Simulation summary

| compound | space group | functional | remark | result |
|---|---|---|---|---|
| EuHfKMoO6 | F-43m | HSE06 hybrid DFT | doubtful; another spin order may be lower | total magnetic moment per formula unit 6.00 μ_B |
| Sr3Zn4Ga2 | C2/m | r2SCAN meta-GGA | - | total spin moment per formula unit 0.60 μB |